Computed values

- lithium osmium oxide LiOsO<sub>3</sub> (No. 62): r2SCAN volume of the conventional unit cell (20 atoms) 194.8 Å³
- tin titanium oxide SnTiO<sub>3</sub> (No. 167): r2SCAN volume of the conventional unit cell (hexagonal axes, Z = 6) 359.5 Å³
- sodium copper oxide Na<sub>3</sub>Cu<sub>5</sub>O<sub>4</sub> (No. 8): PET-OMat-S+D3(BJ) (machine-learned potential) volume of the conventional unit cell (Z = 2) 325.2 Å³, volume per atom 13.55 Å³
- KHgF6 (P-1): r2SCAN volume of the conventional unit cell (8 atoms) 131.8 Å³
- simple cubic Sb: PBEsol volume of the conventional unit cell (1 atom) 28.74 Å³
- zinc aluminum carbide ZnAl<sub>2</sub>C<sub>2</sub> (No. 122): r2SCAN volume of the conventional unit cell 233.0 Å³, number of formula units Z 4
- Ca3Pd4Si4 (I-43m): r2SCAN volume of the conventional unit cell 428.1 Å³, number of atoms in the cell 22
- GeSn2C2 (Imm2): rev-vdW-DF2 volume of the conventional unit cell 351.3 Å³, number of atoms in the cell 20